Calculated properties

orthorhombic Ca3Ir4Ge4 (Immm) by r2SCAN meta-GGA => unit-cell volume 430.8 Å³, number of atoms in the cell 22, volume per atom 19.58 Å³
triclinic InAlO (P1) by r2SCAN meta-GGA => unit-cell volume 1255 Å³, number of atoms in the cell 78, volume per atom 16.09 Å³
orthorhombic Tl2H2I3Br (Fmm2) by DFT (PBEsol) => unit-cell volume 979.2 Å³, number of atoms in the cell 32
W3Cr5 (Amm2) by r2SCAN meta-GGA => unit-cell volume 444.2 Å³, number of atoms in the cell 32